First-principles data

AlSiP in R3m, #160 was studied in diffusion Monte Carlo on cohesion (with LDA's fixed nodes, against r2SCAN), where its correction by diffusion Monte Carlo to the cohesive energy equals -0.01 eV per atom.
Ba2B2O5 in P21/c, #14 was studied in diffusion Monte Carlo on cohesion (with LDA's fixed nodes, against r2SCAN), where its correction by diffusion Monte Carlo to the cohesive energy equals -0.09 eV per atom.
Within diffusion Monte Carlo on cohesion (with LDA's fixed nodes, against r2SCAN+rVV10), NaLi5S3 in Imm2, #44 is found to have a correction by diffusion Monte Carlo to the cohesive energy of -0.03 eV per atom.